formula, symmetry, system, method, remark, result
MgZnTh2N4, Pmm2, -, MACE-MPA-0 (machine-learned potential), -, lowest optical phonon at the zone centre (negative if imaginary) 65.25 cm⁻¹
MgRhCuSn, F-43m, -, DFT (r2SCAN), -, formation energy -0.32 eV per atom
Ca2La3Mg3, Immm, -, DFT (r2SCAN), -, site moments (Ca) 0.12 μB
HfVPt6, P4/mmm, -, DFT (r2SCAN), -, mean Bader charge (Hf) 2.00 e; mean Bader charge (V) 1.41 e; mean Bader charge (Pt) -0.57 e
ordered Hg0.5Zn0.5Se, -, "film with its surfaces parallel to the (100) planes, ~11 Å thick ({10-10} of the parent hexagonal lattice), outermost Se replaced by S", DFT (PBEsol), -, mean distance to the nearest neighbour 2.396 Å; height between the outermost atoms 8.464 Å; distance from a replaced site to the nearest atom of the rest of the film 2.216 Å
AgZn3Ga3, P63/m, -, DFT (r2SCAN), -, reflectance (450 nm) 88 %; reflectance (550 nm) 88 %; reflectance (633 nm) 88 %; reflectance (650 nm) 88 %
Mg2Si5N8 (110) surface, Cc, -, r2SCAN+rVV10, -, surface energy 2.29 J/m²
Cd2Hg3S3Se2, Imm2, "(001) biaxial strain, ε = +1.2%", PET-OMat-S (machine-learned potential), -, lowest optical phonon at the zone centre (negative if imaginary) 23.12 cm⁻¹
Sr2MgGe2O7, P-421m, -, "an independent-particle absorption spectrum (r2SCAN, shifted to HSE06's gap)", -, calculated height of the onset of absorption above the band gap 0.11 eV; birefringence at 589 nm 0.041; refractive index at 589 nm 1.70
Ca2AuAl3, P63/mmc, -, DFT (r2SCAN), -, resistivity times mean free path along worst axis 32.6 ×10⁻¹⁶ Ω m²
In4Te3, Pnnm, at a temperature of 300 K, r2SCAN+rVV10, -, lattice thermal conductivity (a) 0.61 W/(m K); lattice thermal conductivity (b) 0.49 W/(m K); lattice thermal conductivity (c) 0.90 W/(m K)
chalcopyrite AgInSe2, I-42d, N on Se's site, r2SCAN+rVV10 with HSE06 band edges, -, transition level above valence band (0/-1) 0.05 eV; transition level below conduction band (0/-1) 0.88 eV
Ca2Cu(PO4)2, P-1, -, hybrid DFT (HSE06), -, calculated band gap 4.33 eV
LaHfC, Pmmn, -, DFT (PBEsol), -, lowest optical phonon at the zone centre (negative if imaginary) 87.95 cm⁻¹; electron-phonon coupling constant λ 0.466; electrons' mean free path at 300 K 3.498 nm
Ta7B2, Pmmm, -, DFT (r2SCAN), -, energy above competing phases 27 meV/atom; cohesive energy 7.95 eV/atom; states at Fermi level 0.76 per eV per atom
Ni2AuCu, P4/mmm, -, PET-OMat-S (machine-learned potential), -, lowest optical phonon at the zone centre (negative if imaginary) 125.0 cm⁻¹
ScMn6Ga6, Imm2, -, DFT (r2SCAN), -, bulk modulus 85 GPa
Fe2F5·2H2O, C2/c, -, r2SCAN+U, -, elastic constant (C11) 107 GPa; elastic constant (C12) 36.8 GPa; elastic constant (C13) 56.6 GPa; elastic constant (C22) 69.6 GPa; elastic constant (C23) 35.6 GPa; elastic constant (C33) 123 GPa
C10H18Br2N4S2Sn, P-1, -, rVV10, doubtful, hole mass (harmonic mean over directions) 4.400 m_e
Ca(AsF6)(BF4), Pnma, -, DFT (r2SCAN), -, mean Bader basin volume (Ca) 11.5 Å³; mean Bader basin volume (B) 1.0 Å³; mean Bader basin volume (As) 5.0 Å³; mean Bader basin volume (F) 14.0 Å³
Ta2RhAu, Pmmm, -, DFT (r2SCAN), -, field gradient Vzz (Ta) -6.43 ×10²¹ V/m²; quadrupole coupling size (Ta) 493 MHz; highest NQR line (Ta) 101 MHz; field gradient Vzz (Rh) -5.43 ×10²¹ V/m²; field gradient's asymmetry (Rh) 0.84
Zr6FeNi, Amm2, -, DFT (r2SCAN), -, log moment slope with log volume 3.17; hydrostatic bulk modulus 99.3 GPa
PdPt6Sb, P4/mmm, -, DFT (r2SCAN), -, field gradient Vzz (Pd) -4.33 ×10²¹ V/m²; field gradient's asymmetry (Pd) 0.00; quadrupole coupling size (Pd) 69.0 MHz; highest NQR line (Pd) 20.7 MHz; field gradient Vzz (Sb) -2.71 ×10²¹ V/m²; field gradient's asymmetry (Sb) 0.00
MgCuGa, Imma, -, DFT (r2SCAN), -, width of hyperbolic range 0.00 eV; mean interband ε2 from 800 to 2500 nm 59